We ran HISS on cubic Nb6AlGa [Pm-3] and found that its cell volume is 136.2 Å³ and its number of formula units Z is 1.

When cubic IrPdMg2 [Fm-3m] is calculated with PET-MAD-S 1.6 (machine-learned potential), the cell volume (Z = 4) is 241.4 Å³.

We ran r²SCAN+rVV10 on Hf3S5 [P-1] and found that its cell volume is 656.0 Å³ and its number of atoms in the cell is 32.

When cubic aluminum vanadate (AlVO4) [Fd-3m] is calculated with r²SCAN, the cell volume is 523.8 Å³, the number of atoms in the cell is 48 and the volume per atom is 10.91 Å³.

When tetragonal Ba2Zn4InSn3 [P-4m2] is calculated with r²SCAN, the cell volume is 254.1 Å³, the number of atoms in the cell is 10 and the volume per atom is 25.41 Å³.

When triclinic Co2IrH5 [P1] is calculated with r²SCAN, the cell volume (8 atoms) is 62.56 Å³.

When Ruddlesden-Popper strontium orthostannate [I4/mmm] is calculated with r²SCAN, the cell volume is 208.9 Å³ and the number of formula units Z is 2.

We ran HSE06 on tetragonal LuNiGa5 [P4/mmm] and found that its cell volume is 118.1 Å³, its number of atoms in the cell is 7 and its volume per atom is 16.87 Å³.

We ran PET-MAD-S 1.6 (machine-learned potential) on trigonal Be2GaTi3 [P-3m1] and found that its cell volume (Z = 1) is 81.65 Å³.

We ran PBEsol on trigonal Sc3GaAl2N6 [P-3m1] and found that its cell volume (12 atoms) is 119.0 Å³.

When RaHfF6 [R-3m] is calculated with r²SCAN, the cell volume (hexagonal axes, 24 atoms) is 390.0 Å³ and the volume per atom is 16.25 Å³.

We ran r²SCAN+rVV10 on hexagonal Er5Ga3 [P6_3/mcm] and found that its cell volume (16 atoms) is 396.8 Å³.